Simulation summary

formula & symmetry & case & functional & remark & result \\
\hline
Au2O(SeO3)2 & Pba2 & N on O's site, site 4c at 0.12 0.62 0.36 & r2SCAN+rVV10 with HSE06 band edges & - & ε(+1/0) − E$_{v}$ 0.38 eV; E$_{c}$ − ε(+1/0) 2.62 eV; ε(0/-1) − E$_{v}$ 1.98 eV; E$_{c}$ − ε(0/-1) 1.02 eV \\
AuIn$_{2}$ (111)/GaSe monolayer junction & - & - & r2SCAN+rVV10 with HSE06 band edges & this method failed a lab check: a barrier's change between two contacts, against spectra & electron barrier height 0.762 eV; hole barrier height 2.23 eV \\